Simulation summary

- monoclinic Sc2PtSn2 in C2/m, No. 12: r2SCAN mean interband ε″ (800–2500 nm) 29
- monoclinic IrV3O9 in C2/c, No. 15, Co_Ir, growth conditions giving the lowest defect formation energy: r2SCAN with HSE06 band edges formation energy at the VBM for charge state -1 1.04 eV
- orthorhombic TlAgNpSe3 in Cmcm, No. 63: r2SCAN+rVV10 distance to the convex hull 0.0 meV atom⁻¹, crystal binding energy relative to isolated atoms 4.10 eV/atom, calculated density 8.20 g/cc, formation energy per atom including spin-orbit coupling -0.976 eV/atom
- triclinic CuSeO4 in P-1, No. 2: r2SCAN elastic stiffness constant C45 6.9 GPa, elastic stiffness constant C46 -10.6 GPa, elastic stiffness constant C56 -12.2 GPa
- monoclinic HfO2, S_O–N_i center: HSE06 (remark: S_O–N_i(-3) may not be converged; S_O–N_i can rearrange into a lower defect; N_i(-3) can rearrange into a lower defect; the host may rearrange around N_i(-3); N_i can rearrange into a lower defect; a level of S_O–N_i may be missing) binding energy of the complex (Fermi energy at the conduction band edge, positive if bound) 0.33 eV
- orthorhombic SrGa2Se4 in Cccm, No. 66, 300 K: r2SCAN+rVV10 third-order anharmonic force in classically sampled thermal configurations as a percent of the harmonic force 18, percent of heat-carrying phonon scattering due to four-phonon processes 7, percentage contribution of tunneling to thermal conductivity 4
- orthorhombic MgCd2HgTe4 in Amm2, No. 38: HSE06 calculated band gap Eg 1.22 eV
- tetragonal CdHgZn2Te4 in P-4m2, No. 115: r2SCAN+D4 me* 0.07 mₑ
- monoclinic BaPt2Si2 in C2/m, No. 12: r2SCAN mean Bader effective charge QB of Ba 1.37 e, mean Bader effective charge QB of Pt -1.39 e, mean Bader effective charge QB of Si 0.71 e
- Y4C3 in I-43d, holes: HSE06 + SOC Seebeck coefficient (1e+18 cm⁻³ doping, 900 K) 584 uV/K, Seebeck coefficient (1e+19 cm⁻³ doping, 900 K) 391 uV/K, Seebeck coefficient (1e+20 cm⁻³ doping, 900 K) 204 uV/K, Seebeck coefficient (1e+21 cm⁻³ doping, 900 K) 68 uV/K
- Mo3As2P in P-62c: r2SCAN+rVV10 V/N 15.5 Å³/atom
- monoclinic K6AuCl5 in C2/m, No. 12: r2SCAN+rVV10 m*h (10° off [101]) 9.4 mₑ, m*h (10° off [10−1]) 15 mₑ, mh* (∥ b) 16 mₑ